Computed values

Within r²SCAN, Rh5 Y2 Zn5 [Pmmm] is found to have a reflectance (λ = 450 nm) of 55 %, a reflectance (λ = 550 nm) of 61 %, a reflectance (λ = 633 nm) of 64 % and a reflectance (λ = 650 nm) of 65 %.

Mg4HgS5 [R3m] (at 300 K) was studied in r²SCAN, where its median MFP of heat-carrying phonons equals 20 nm, its v_median of heat-carrying phonons equals 2.6 km s⁻¹ and its median lifetime of the phonons responsible for heat conduction equals 7.6 ps.

Nb1 Tc2 Zr1 [P4/mmm] was studied in r²SCAN, where its reflectance (λ = 450 nm) equals 59 %, its reflectance (λ = 550 nm) equals 58 %, its reflectance (λ = 633 nm) equals 55 % and its reflectance (λ = 650 nm) equals 54 %.

Within HSE06, Ga2SiTe [P-4m2] is found to have a computed VBM–CBM gap of 0.9 eV.

Within r²SCAN, O6 Pb3 Sn1 [R3̄] is found to have an electron band mass of 2.39 m₀.

Within HSE06, UNI [P4/nmm] is found to have a computed VBM–CBM gap of 1.3 eV.

Within HSE06, Cu2 Mg1 Se2 [P2₁] is found to have a computed minimum vertical gap between the valence and conduction bands of 1.25 eV and a computed band gap including spin-orbit coupling of 1.15 eV.

Within DSH, Ba1 Hf1 O8 V2 [P3̄m1] is found to have a computed VBM–CBM gap of 6.4 eV.

Se1 Y8 [P6̄2m] was studied in r²SCAN, where its interstitial electron count per f.u. equals 0.38.

HfVRhAl [F-43m] was studied in r²SCAN, where its Hf 5d orbital occupancy per atom equals 3.1, its Hf 5d-band center vs. VBM (occupied states) equals -2.70 eV, its V 3d orbital occupancy per atom equals 3.9, its V 3d-band center vs. VBM (occupied states) equals -1.76 eV, its Rh 4d orbital occupancy per atom equals 8.3 and its Rh 4d-band center vs. VBM (occupied states) equals -3.26 eV.

CeSc2Br6 [C2/m] was studied in r2SCAN+rVV10, where its computed VBM–CBM gap equals 0.2 eV.

Ag1 Ba1 Bi1 Sr1 [F4̄3m] (at 300 K) was studied in r2SCAN+rVV10, where its phonon frequency below which 50% of the heat is carried for a grain size of 100 nm equals 41 cm-1 and its phonon frequency below which 90% of the heat is carried for a grain size of 100 nm equals 90 cm-1.

Bi1 Co1 F6 [P1̄] was studied in r2SCAN+U shifted to the HSE06 gap, where its E_onset (direct absorption, α = 1/μm) equals 3.04 eV, its computed excess of the optical onset over the energy gap equals 0.10 eV, its E_onset (direct absorption, α = 10/μm) equals 3.15 eV, its direct absorption coefficient at 589 nm equals 0.00 per μm and its ideal solar cell efficiency for a 0.5 μm thick absorber with direct absorption only equals 3.8 %.

Within LDA, Mg4 Pd3 Pt3 Ta2 [P4/mmm] (1 + 1 superlattice) (remark: doubtful: it includes the strain energy of another functional's geometry) is found to have an E_form of -0.7 eV atom⁻¹.

Bi1 Se3 Sn1 [R3̄] (-0.8% biaxial strain in the (0001) plane) was studied in PET-OMat-S+D3(BJ) (machine-learned potential), where its E_strain equals 0.914 meV atom⁻¹ and its mean in-plane normal stress in the tension-positive convention equals -0.625 GPa.

Within r²SCAN, Sb2 Sn1 Zn1 [I4̄2d] (-2% uniaxial strain along [110]) is found to have a lowest zone-center optical phonon frequency (negative if imaginary) of 48.29 cm-1.

Within PBEsol, Al3 As1 In4 N6 [R3m] is found to have a lowest zone-center optical phonon frequency (negative if imaginary) of 35.76 cm-1.

Within r²SCAN, EuCd(OH)2Cl2 [P3m1] is found to have an O 2p orbital occupancy per atom of 5.0, a band center ε_2p − EF of occupied O states of -6.27 eV, a H 1s orbital occupancy per atom of 0.3, a band center ε_1s − EF of occupied H states of -8.78 eV, a Cl 3p orbital occupancy per atom of 5.6 and a band center ε_3p − EF of occupied Cl states of -5.33 eV.

Electrons in As1 F6 Na1 [Fm3̄m] was studied in r2SCAN+SOC, where its Seebeck coefficient α for a doping density of 1e+18/cm³ at 900 K equals -621 μV K⁻¹, its Seebeck coefficient α for a doping density of 1e+19/cm³ at 900 K equals -423 μV K⁻¹, its Seebeck coefficient α for a doping density of 1e+20/cm³ at 900 K equals -232 μV K⁻¹ and its Seebeck coefficient α for a doping density of 1e+21/cm³ at 900 K equals -78 μV K⁻¹.

C5H3BrO2 [P21/c] was studied in HSE06, where its computed minimum vertical gap between the valence and conduction bands equals 3.59 eV and its computed band gap including spin-orbit coupling equals 3.42 eV.

Ag1 Cs1 Hf1 S1 Se2 [Pnma] was studied in r2SCAN+rVV10, where its E_form equals -1.3 eV atom⁻¹.

Within r²SCAN, CrB-type ScSi [Cmcm] is found to have a phonon cutoff frequency of 399 cm-1, a mean phonon frequency of 255 cm-1, a ΘD from the first moment of the phonon DOS of 489 K, a largest gap in the vibrational density of states (VDOS) of 0 cm-1, a zero-point energy correction of 47.4 meV atom⁻¹ and a constant-volume specific heat capacity at 298 K of 0.598 J g⁻¹ K⁻¹.

Electrons in Cd1 Hg1 S1 Te1 [R3m] was studied in HSE06+SOC, where its max. power factor/τ (Seebeck magnitude ≥ 100 μV/K, T = 900 K) equals 4.5 ×10¹⁰ W/(m K² s).

Within r2SCAN+rVV10, Bi3 N2 Sr9 [P3̄m1] is found to have a L* of 59, a CIELAB a* of -7, a b* coordinate in CIELAB colour space of -13 and a CIE 1976 a,b chroma of 15.